Simulation summary

We ran r2SCAN on BaPd2Zn3 (Cmcm) and found that its unit cell volume (24 atoms) is 478.3 Å³.
We ran PET-OMAD-S (machine-learned potential) on ZnGeO3 (R32) and found that its volume of the unit cell (hexagonal axes, 30 atoms) is 294.9 Å³ and its volume per atom is 9.830 Å³.
We ran r2SCAN on SnLa3 (Cmcm) and found that its cell volume V (Z = 4) is 518.7 Å³ and its volume per atom is 32.42 Å³.
We ran r2SCAN+rVV10 on VKO3 (Pbcm) and found that its volume of the conventional unit cell is 303.8 Å³, its number of atoms in the cell is 20 and its volume per atom is 15.19 Å³.